Computed values

BeTe (P42/mnm)
functional: DFT-HSE06
remark: doubtful: it includes the strain energy of another functional's geometry
energy relative to the wurtzite structure: 62.74 meV/atom